- HfCoRhZn (F4̄3m, No. 216): r2SCAN meta-GGA states at the Fermi level 0.28 per eV per atom
- Y₃Mg₃RhGa₂ (P6̄2m, No. 189): r2SCAN meta-GGA states at the Fermi level 0.72 per eV per atom